DFT results

When Cl₄NRe [I4, no. 79] (P = 6 GPa) is calculated with rVV10, the wavenumber of the lowest-lying optical phonon at the Brillouin zone centre (negative if imaginary) is 140.8 cm-1. When La on Ba's site in BaAl(BO3)F2 [P-62c] is calculated with DFT-HSE06 (remark: further charges may be stable), the ε(-/+) − E_v is 7.16 eV, the E_c − ε(-/+) is 1.15 eV, the ε(3-/-) − E_v is 7.87 eV and the E_c − ε(3-/-) is 0.43 eV. We ran DFT-r2SCAN on Ca₂Ge₂SeTe₃ [Pm, no. 6] and found that its directional harmonic mean hole mass ⟨1/m_h*⟩⁻¹ is 0.672 m0, its ω_max(Γ) of the simulation cell is 213.4 cm-1 and its mixing enthalpy with respect to R3̄m CaGeTe₂ and R3̄m CaGeSe₂ is 12.67 meV/atom. When Al_Si in O₄SiZn₂-II (under the most favorable growth conditions for the defect) is calculated with r2SCAN with HSE06 band edges (remark: further charges may be stable), the defect formation energy ΔH_D,q (q = +1, E_F = E_V) is 2.86 eV, the defect formation energy ΔH_D,q (q = 0, E_F = E_V) is 2.21 eV and the defect formation energy ΔH_D,q (q = -1, E_F = E_V) is 3.85 eV. We ran r2SCAN+rVV10 on ZnGa₂As₂ (zinc gallium arsenide) [P3m1, no. 156] and found that its mass density is 5.55 g/cm^3, its energy relative to the most stable decomposition products is 32 meV/atom, its cohesive energy (E_coh) is 3.09 eV per atom and its DOS at the Fermi level is 0.05 per eV per atom. When Cu21OTe16 [Pm] is calculated with r2SCAN, from the optical spectrum, the free-carrier plasma frequency ω_p is 2.14 eV. When Cu₃ScTe₃ (copper scandium telluride) [R3̄, no. 148] is calculated with DFT-r2SCAN, the avg. Bader vol. (Sc) is 12.1 Å^3, the avg. Bader vol. (Cu) is 14.9 Å^3 and the avg. Bader vol. (Te) is 33.8 Å^3. When C12H14N4O2 [P21/c] is calculated with r2SCAN+rVV10, the number of electrons in occupied 2p states per N atom is 3.4 and the VBM-referenced center of mass of the occupied N 2p partial DOS is -4.70 eV. We ran DFT-r2SCAN on GeO₄Si [P3₁21, no. 152] and found that its n_o is 1.617 and its n_c is 1.633. We ran DFT-r2SCAN on NbVPd₂ intermetallic [P4/mmm, no. 123] and found that its magnitude of the V quadrupole coupling constant is 3.44 MHz, its frequency of the uppermost V NQR line is 0.735 MHz, its palladium electric field gradient (V_zz) is -0.97 ×10²¹ V/m², its η_Q(Pd) is 0.61, its magnitude of the Pd quadrupole coupling constant is 15.4 MHz and its frequency of the uppermost Pd NQR line is 4.35 MHz. We ran DFT-HSE06 on CeF₂O₂Tl₂ [I4/mmm, no. 139] and found that its calculated min. direct gap is 3.75 eV, its calculated SOC-corrected band gap is 3.41 eV and its calculated lowest direct bandgap including spin-orbit interaction is 3.68 eV. When Al₃In₂N₃P₂ [R3m, no. 160] is calculated with DFT-PBEsol, the density of states within about 0.2 eV of the Fermi energy is 0.120 states/eV per atom, the G_VRH is 44.02 GPa, the Hill Young's modulus E_H is 116.2 GPa, the C11 is 162.1 GPa, the C12 is 62.88 GPa and the C13 is 72.45 GPa. We ran DFT-HSE06 on ClNdO₄S [P2₁/c, no. 14] (remark: 4f levels left out) and found that its calculated min. direct gap is 6.26 eV. When Sc4CoPd3 [P4/mmm] is calculated with DFT-r2SCAN, the largest magnetic moment from the spin density integrated over an atomic sphere is 1.47 μ_B. When BaHo₂CuO₅ (barium holmium copper oxide) [Pnma, no. 62] is calculated with DFT-r2SCAN, the c_V(298 K) is 0.308 J/g·K. When wurtzite-derived MoN₄Zn₃ is calculated with DFT-r2SCAN, the rigidity modulus is 64.2 GPa, the Young's modulus is 170 GPa, the Poisson ratio (ν) is 0.32, the mass density is 5.97 g/cm^3, the bulk modulus is 160 GPa and the universal anisotropy index (5G_V/G_R + K_V/K_R − 6) is 0.09. We ran WC on W₂MnRu intermetallic [Fm3̄m, no. 225] (remark: doubtful) and found that its ⟨v_F⟩ is 2.868 10⁵ m/s. When Rb3Pu3NbS8 [R-3m] is calculated with r2SCAN+rVV10, the net magnetization is 0.44 T. When O₅SZn₂ [C2/m, no. 12] is calculated with DFT-r2SCAN, the 11 component of the elastic stiffness tensor in Voigt notation is 100 GPa, the 12 component of the elastic stiffness tensor in Voigt notation is 45.5 GPa, the 13 component of the elastic stiffness tensor in Voigt notation is 43.8 GPa, the 22 component of the elastic stiffness tensor in Voigt notation is 171 GPa, the 23 component of the elastic stiffness tensor in Voigt notation is 63.4 GPa and the 33 component of the elastic stiffness tensor in Voigt notation is 119 GPa. When Rh(001) on Mg-ended KMgF3(001) (cubic perovskite structure) is calculated with r2SCAN+rVV10 (remark: this method failed a lab check: a work of adhesion's change between two substrates), the W_sep is 0.65 J/m2, the W_adh (upper limit 2 × metal surface energy) is 0.65 J/m2 and the contact angle θ is 142 degrees. We ran r2SCAN+rVV10 shifted to the HSE06 gap on AuRb₂S₄Sb [Pbcm, no. 57] and found that its long-wavelength index of refraction is 2.15, its optical dielectric constant is 4.61, its RI at 589 nm is 2.29, its long-wavelength birefringence is 0.182, its birefringence Δn at 589 nm is 0.233 and its photon energy at which the direct absorption coefficient reaches 1 μm⁻¹ is 2.52 eV. We ran DFT-r2SCAN on K₅ScO₄ (potassium scandium oxide) [Pmmn, no. 59] and found that its calculated band-gap energy is 2.67 eV. We ran CCSD(T) embedded in RPA+ on Cl diffusing interstitially in ordered zincblende As₂GaIn (1+ charge state) (remark: The program warned of gap_may_close; not checked against measurements) and found that its (0 0 1) in-plane migration barrier is 1.20 eV. When F_O in B₂F₂O₃Sn [P31m, no. 157] is calculated with r2SCAN+rVV10 with HSE06 band edges (remark: further charges may be stable), the unpaired electron count at charge +1 is 0.00, the unpaired electron count at charge 0 is 1 and the unpaired electron count at charge -1 is 0.00. When SrIr₃B₂ (strontium iridium boride) [P6/mmm, no. 191] is calculated with DFT-PBEsol, the C33 is 478.9 GPa, the C44 is 130.0 GPa, the direction-averaged ω_p is 3.993 eV, the ħω_p,ab is 4.018 eV, the intraband plasma frequency ω_p (E ∥ c) is 3.944 eV and the direction-averaged resistivity scaling figure of merit (ρ_0λ) is 22.10 10⁻¹⁶ Ω m². When CsN₄O₂Pa₃ [P2₁/m, no. 11] is calculated with r2SCAN+rVV10, the rigidity modulus is 52 GPa and the Young's modulus is 139 GPa. When CaZnIrO₅ (calcium zinc iridium oxide) [C2/c, no. 15] is calculated with DFT-r2SCAN, the hydrostatic pressure coefficient of the energy gap is 34.5 meV/GPa, the calculated dE_g/d ln V is -2.83 eV, the calculated V(∂E_g^dir/∂V) is -2.55 eV, the relative change in magnetic moment per unit volumetric strain, (dM/M)/(dV/V) is 0.55 and the bulk modulus is 82.0 GPa. When ZrTiFe2 [P4/mmm] is calculated with DFT-r2SCAN, the Zr 4d PDOS at E_F (states/eV/Zr atom) is 0.39, the Ti 3d PDOS at E_F (states/eV/Ti atom) is 0.44 and the Fe 3d PDOS at E_F (states/eV/Fe atom) is 0.71. We ran DFT-r2SCAN on HfZnIn2 [P4/mmm] and found that its 11 component of the elastic stiffness tensor in Voigt notation is 167 GPa, its 12 component of the elastic stiffness tensor in Voigt notation is 55.9 GPa, its 13 component of the elastic stiffness tensor in Voigt notation is 62.2 GPa, its 33 component of the elastic stiffness tensor in Voigt notation is 171 GPa, its 44 component of the elastic stiffness tensor in Voigt notation is 52.6 GPa and its 66 component of the elastic stiffness tensor in Voigt notation is 53.9 GPa. We ran DFT-HSE06 on the V_B–O_N center in BN [F4̄3m, no. 216] and found that its total magnetic moment in charge state +1 is 1 μ_B, its total magnetic moment in charge state 0 is 2 μ_B, its total magnetic moment in charge state -1 is 1 μ_B and its total magnetic moment in charge state -2 is 0 μ_B. When a (101̄1)-oriented surface of BaSrAg₂P₂ (barium strontium silver phosphide) [P3̄m1, no. 164] (terminated by a half layer of Sr over Ag) is calculated with r2SCAN+rVV10, the surface formation energy is 0.95 J/m2. We ran r2SCAN+rVV10 on Bi₃CrS₂Se₆ [C2/m, no. 12] and found that its density of states within about 0.4 eV of the Fermi energy is 0.514 states/eV per atom, its DOS spin polarization near E_F is 14.30 % and its largest on-site spin moment is 2.842 μ_B.